{"formula": "K2Na4Be2O5", "sg": "P42/mnm", "case": "(211) surface", "xc": "r2SCAN meta-GGA", "surface energy [J/m2]": 0.8}
{"formula": "tetragonal Sc2BiO(001) surface", "sg": "No. 129", "case": "8.3 Å film", "xc": "r2SCAN meta-GGA", "surface energy [J/m2]": 0.5}